First-principles data

At the HSE12s level, rhombohedral ScHf₂Rh₄Zn(101̄0) surface (R3̄m) (5.2 Å thick) shows a vacuum work function of 3.72 eV. At the SOGGA11 level, Zr2Ir2Cu (C2/c) (on the lattice of Zr2Co2Cu) shows an electronic DOS in a window of about ±0.2 eV centered on the Fermi energy of 0.770 states/eV per atom.